Simulation summary

compound  space group  theory  density of electronic states g(E) within roughly 0.2 eV on either side of the Fermi level [states/eV per atom]
AuHfNb2  P4/mmm  DFT-LDA  0.814